wurtzite beryllium oxide in P6₃mc by PET-OMat-S (machine-learned potential) -> volume of the unit cell (4 atoms) 28.25 Å³
carbon in R3̄ by DFT-PBEsol -> volume of the unit cell (hexagonal axes) 133.0 Å³, number of atoms in the cell 24, volume per atom 5.540 Å³
scandium oxychloride in R3̄m by rev-vdW-DF2 -> volume of the unit cell (hexagonal axes) 293.2 Å³, number of atoms in the cell 18
Ti₂IrH₂ in I4/mmm by rev-vdW-DF2 -> volume of the unit cell 101.7 Å³, number of atoms in the cell 10, volume per atom 10.17 Å³
Sc3InSe6 in R3 by r²SCAN0 -> volume of the unit cell (hexagonal axes) 733.2 Å³, number of formula units Z 3
Ti₂WVO₈ in Cmmm by r²SCAN+rVV10 (remark: not the ground state) -> volume of the unit cell 254.1 Å³, number of atoms in the cell 24, volume per atom 10.59 Å³
Cd2CoO4 in Fddd by DFT-HSE06 -> volume of the unit cell (Z = 8) 753.2 Å³
zinc-blende mercury selenide by PET-OMat-S (machine-learned potential) -> volume of the unit cell (8 atoms) 246.6 Å³, volume per atom 30.82 Å³